r²SCAN gives KHgBe2F8 (C2/m) a ΔE<sub>f</sub> of -2.64 eV per atom.
GGA-PBEsol predicts that PdNi<sub>3</sub>Au<sub>3</sub>In<sub>5</sub> (P3m1, No. 156) has a ΔE<sub>f</sub> of -0.11 eV per atom.
PET-OMAD-S+D3(BJ) (machine-learned potential) predicts that C<sub>12</sub>H<sub>24</sub>N<sub>2</sub>Te<sub>2</sub> (P-1, No. 2) has a ΔE<sub>f</sub> of -0.11 eV per atom.
LDA gives marcasite-type RuAs2 (Pnnm) a ΔE<sub>f</sub> of -0.43 eV per atom.
Experiment gives ZnS (F-43m) a formation enthalpy of -206 kJ/mol (sphalerite, 298 K). r²SCAN predicts that cubic zinc sulphide has a ΔE<sub>f</sub> of -0.98 eV per atom.
PET-OMat-S (machine-learned potential) gives Zr<sub>4</sub>GeSSe<sub>9</sub> (Cm, No. 8) (remark: doubtful: it includes the strain energy of another functional's geometry) a ΔE<sub>f</sub> of -1.09 eV per atom.
HSE gives Fr<sub>2</sub>NaLi<sub>3</sub>P<sub>2</sub> (Pm, No. 6) a ΔE<sub>f</sub> of -0.46 eV per atom.
LDA predicts that SrCd<sub>2</sub>As<sub>2</sub> (P-3m1, No. 164) has a ΔE<sub>f</sub> of -0.67 eV per atom.